Computed values

Q: What does r²SCAN give for Cu2ErGaO7Sr2 (Ima2, no. 46)?
A: The Neel temperature without 4f moments is 231 K, the mean field temperature without 4f moments is 389 K, the Curie Weiss temperature without 4f moments is -318 K, the magnon bandwidth is 439 meV and the fastest magnon speed is 140 km/s.

Task: estimate the r²SCAN+U result for Cu2Er2O5 (Pna2_1, no. 33).
Answer: Neel temperature without 4f moments 23 K, mean field temperature without 4f moments 60 K, Curie Weiss temperature without 4f moments 56 K, magnon bandwidth 59 meV, fastest magnon speed 2.3 km/s and slowest magnon speed 0.76 km/s